We ran GGA-PBEsol on trigonal K2BaO2 in P-3m1 and found that its electron effective mass m* is 0.39 m_e.
We ran r²SCAN on orthorhombic YLu2TaO7 in Cmcm (+2.25% biaxial strain in the (001) plane, other dimensions held) (remark: doubtful) and found that its electron effective mass m* is 1.18 m_e.